Calculated properties

Crystal  Symmetry  Theory  Result
CaSiO3  C2/m  DFT (r2SCAN)  density of states effective mass for electrons 0.49 m0; N_C (300 K) 8.7e+18 per cm³; energy offset of the second conduction band from the first 0.91 eV; m_h* 4.0 m0; valence band DOS mass 7.0 m0; effective valence band density of states (300 K) 4.7e+20 per cm³
TiZnN2  #4  r²SCAN+rVV10  bulk modulus B 170 GPa
Ti2CuC  P63/mmc  SevenNet-l3i5 (machine-learned potential)  lowest optical-branch frequency at the BZ center (negative for an imaginary mode) 78.61 1/cm
C18H16FN  #2  r²SCAN+rVV10  average Bader charge of C 0.05 e; average Bader charge of H 0.06 e; average Bader charge of N -1.21 e; average Bader charge of F -0.70 e
U3CaK4O12  #229  DFT (r2SCAN)  U-site field-gradient asymmetry parameter 0.00
AlB2-type YB2  -  r²SCAN with the coupling to phonons  Sommerfeld coefficient γ (r2SCAN, SOC-corrected where applicable) 2.84 mJ/(mol K²)
MgAg5S4  #71  DFT (r2SCAN)  width of the hyperbolic region 0.23 eV; average interband contribution to Im(ε) in the 800–2500 nm range 4.5
HfNbTe4  P-3m1  r²SCAN+rVV10  color coordinate L* 65; redness (a*) 9; b* 7; CIELAB chroma C* 12